Calculated properties

r²SCAN gives Ba₃Co(CN)₃ in #176 (at 300 K) a κ-weighted median phonon lifetime for transport along the most conductive direction of 12 ps.